Calculated properties

crystal & space group & functional & lowest zone-center optical phonon frequency (negative if imaginary) [1/cm] & average linear CTE at 300 K [ppm/°C] & CTE perpendicular to c at 300 K [ppm/°C] & linear thermal expansion coefficient parallel to the c axis at 300 K [ppm/°C] & Grüneisen parameter at 300 K & heat capacity at constant pressure (300 K) [J/(mol K)] & experiment \\
\hline
alpha-KHF2 & I4/mcm & PET-OMAD-S (machine-learned potential) & 85.14 & 43.90 & 43.68 & 44.34 & 1.665 & 74.96 & heat capacity 76.82 J/(mol K) (tetragonal, 298 K) \\